{"formula": "Sc2Cu2Ba4O9", "sg": "Fmmm", "xc": "r2SCAN+U", "net magnetic moment [μB/formula unit]": 0.00}
{"formula": "UKCl5", "sg": "C2/c", "xc": "r2SCAN+U", "net magnetic moment [μB/formula unit]": 0.00}
{"formula": "Ti2CSe", "sg": "P6_3/mmc", "xc": "r²SCAN", "net magnetic moment [μB/formula unit]": 0.00}
{"formula": "Sn2ZnCuO6", "sg": "R3", "xc": "vdW-DF-cx", "remark": "another spin order may be lower", "net magnetic moment [μB/formula unit]": 1.0}
{"formula": "PbSnF4", "sg": "P2/c", "xc": "r2SCAN+rVV10", "net magnetic moment [μB/formula unit]": 0.00}
{"formula": "Bi2AgI7", "sg": "P-1", "xc": "r2SCAN+rVV10", "net magnetic moment [μB/formula unit]": 0.00}
{"formula": "ScCrB2O6", "sg": "R-3", "xc": "r2SCAN+U", "remark": "the magnetic order is undecided", "net magnetic moment [μB/formula unit]": 3.0}
{"formula": "U3O8", "sg": "Cmcm", "xc": "r2SCAN+U", "net magnetic moment [μB/formula unit]": 0.00}
{"formula": "FeCuGe2O6", "sg": "C222", "xc": "PBE+U", "remark": "another spin order may be lower", "net magnetic moment [μB/formula unit]": 5.0}
{"formula": "AgFeMnGe", "sg": "F-43m", "xc": "AM05", "remark": "another spin order may be lower", "net magnetic moment [μB/formula unit]": 5.09}
{"formula": "MoScO4", "sg": "C2/m", "xc": "r2SCAN0", "net magnetic moment [μB/formula unit]": 0.00}
{"formula": "Sn2CuSr", "sg": "Cmcm", "xc": "r²SCAN", "net magnetic moment [μB/formula unit]": 0.00}